Calculated properties

| Crystal | Space group | Case | Theory | Remark | Result |
|---|---|---|---|---|---|
| MnPd4Ni3 | I4/mmm | - | GGA-PBEsol | - | density of states within about 0.4 eV of the Fermi energy 1.324 states/eV per atom; spin polarization near the Fermi level -29.17 %; largest single-site spin moment (m_max) 3.641 μ_B |
| MgYIr2Ge2 | P-3m1 | - | HSE06 hybrid DFT | - | ΔEf -0.77 eV/atom |
| NiPd3Au4 | I4/mmm | - | r2SCAN meta-GGA | - | average volume per atom 15.8 A^3/atom |
| Ag2MnGaSe4 | Ama2 | - | SevenNet-0 (machine-learned potential) | - | average volume per atom 25.9 A^3/atom |
| ZnMoSe4 | P2/c | - | DFT-LDA | - | density of states within about 0.4 eV of the Fermi energy 0.504 states/eV per atom |
| hexagonal BN | - | (V_B–Mg_B) defect complex | PBE0 | Mg_B–v_B(-3) may not be converged; Mg_B–v_B can rearrange into a lower defect; v_B can rearrange into a lower defect | binding energy Eb for Mg_B′ + V_B′′ → (Mg_B-V_B)′′′ (> 0 is attractive) 0.86 eV |
| CaOsBr6 | C2/m | - | r2SCAN+rVV10 shifted to the HSE06 gap | - | calculated energy difference ΔE (absorption onset minus band gap) 0.53 eV; energy at which direct absorption first reaches 10 per micrometre 2.89 eV; α at 589 nm (direct transitions only) 4.5 per μm; ideal PCE at 0.5 μm absorber thickness (direct transitions only) 16.9 % |
| Mg4PdPtCu6 | R-3m | 2 + 2 superlattice | GGA-PBEsol | - | ΔEf -0.32 eV/atom |
| La3RhSi2 | Pnma | - | r2SCAN meta-GGA | - | bulk modulus 60 GPa |
| β-PbO2 | P42/mnm | at 600 K | r2SCAN meta-GGA | - | wavenumber below which modes carry 50% of the heat in a polycrystal with 100 nm grains 78 cm⁻¹; wavenumber below which modes carry 90% of the heat in a polycrystal with 100 nm grains 231 cm⁻¹ |
| Mg4Ga15Al | P4/mmm | - | r2SCAN meta-GGA | - | real part of the relative permittivity at 633 nm -50; Im(ε) at 633 nm 21 |
| Sr3CaZn4 | P4/mmm | - | r2SCAN meta-GGA | - | Sr-4d N(EF) per eV per Sr atom 0.77; Ca-3d N(EF) per eV per Ca atom 0.67; Zn-3d N(EF) per eV per Zn atom 0.005 |